We ran MACE-MPA-0 (machine-learned potential) on orthorhombic GaAlNP (space group Pmn21) and found that its volume of the conventional unit cell (Z = 2) is 124.7 Å³ and its volume per atom is 15.59 Å³.
We ran SevenNet-l3i5 (machine-learned potential) on orthorhombic BiLi12Sb3 (space group Imm2) and found that its volume of the conventional unit cell is 649.3 Å³ and its number of formula units Z is 2.
When ScNbN2 (space group P63/mmc) is calculated with DFT-PBEsol, the volume of the conventional unit cell is 84.76 Å³ and the number of formula units Z is 2.
When monoclinic SrH4O2BrCl (space group Cm) is calculated with DFT (LDA), the volume of the conventional unit cell (18 atoms) is 288.9 Å³ and the volume per atom is 16.05 Å³.